## TiMnPb2O6 (space group I4mm)
r2SCAN+U results
unit cell volume (20 atoms): 235.8 Å³
volume per atom: 11.79 Å³

## Ti4N5 (space group I4/m)
GGA-PBEsol results
unit cell volume: 179.4 Å³
number of formula units Z: 2
volume per atom: 9.965 Å³

## Al3PtTa2 (space group P6_3/mmc)
EAM (force field) results
remark: doubtful: it relaxed to a cell whose proportions differ from the given one's by over 8%
unit cell volume (Z = 2): 202.3 Å³

## SnHfCa2O6 (space group C2/m)
DFT-LDA results
unit cell volume: 245.6 Å³
number of formula units Z: 2

## AsNO (space group P-4)
r²SCAN results
unit cell volume (Z = 4): 179.5 Å³

## GaAlIn2N4 (space group Pm)
GGA-PBE results
unit cell volume: 216.4 Å³
number of formula units Z: 2
volume per atom: 13.52 Å³

## AlZr2N (space group P6_3/mmc)
r2SCAN+rVV10 results
unit cell volume (8 atoms): 130.5 Å³
volume per atom: 16.31 Å³

## Hg7WAs16 (space group P1)
r²SCAN results
unit cell volume: 646.8 Å³
number of formula units Z: 1

## orthorhombic EuF3
PET-OMat (a learned potential that was trained on PBE), at its own relaxed structure and not DFT's results
unit cell volume: 218.7 Å³
number of atoms in the cell: 16

## AlHfC2 (space group R-3m)
SevenNet-0 (machine-learned potential) results
unit cell volume (hexagonal axes): 133.3 Å³
number of atoms in the cell: 12

## AlMg (space group Imma)
EAM (force field) results
unit cell volume: 307.1 Å³
number of formula units Z: 8
volume per atom: 19.20 Å³

## Pt2YB2C (space group I4/mmm)
r2SCAN+rVV10 results
unit cell volume (12 atoms): 153.1 Å³
volume per atom: 12.76 Å³